Simulation summary

When As2MgPd7 in I4/mmm is calculated with r2SCAN, the colour CIELAB (L*) is 80, the colour CIELAB (a*) is 3, the colour CIELAB (b*) is 3 and the colour CIELAB (C*) is 5.
We ran r²SCAN+U+rVV10 on Br6Cu2Mo in C2/m and found that its magnetisation is 0.050 T and its spin polarisation at Fermi level is -100 %.
We ran HSE06 with spin–orbit coupling on Hf2N4SrZn in Cmcm and found that its undoped Seebeck coefficient with scattering by density of states (900 K) is -734 μV/K.
When LaAlTe2 in Pm (-3.6% uniaxial strain along [001]) is calculated with r2SCAN (remark: without LO-TO splitting), the top optical phonon is 292 cm⁻¹.